| compound | space group | method | remark | total spin moment [μB/formula unit] |
|---|---|---|---|---|
| MgS4V2 | Fd-3m | mBEEF | - | 4.00 |
| BaCo2F6 | P-31m | r2SCAN+rVV10 | - | 6.00 |
| F4Rh3 | P3 | r2SCAN meta-GGA | the magnetic order is undecided | 0.2 |
| As6Ba3Fe4Ni2 | C2/m | r2SCAN meta-GGA | - | 0.00 |
| Sb2Se2Te | R-3m | r2SCAN+rVV10 | - | 0.00 |
| Ta4W3 | I4/mmm | r2SCAN meta-GGA | - | 0.00 |
| BeP4Si2Zn | I-4 | r2SCAN meta-GGA | - | 0.00 |
| CrF6Ni | R-3 | MS-B86bl | not the ground state | 4.0 |
| In2K2Ru8Sn5Ta3 | P-4m2 | r2SCAN+rVV10 | - | 0.00 |
| NbO6PaV | P-31c | r2SCAN+U | - | 0.00 |
| HfMnPd14 | P4/mmm | r2SCAN meta-GGA | - | 5.68 |
| CoCuO2 | P63/mmc | r2SCAN meta-GGA | - | 0.00 |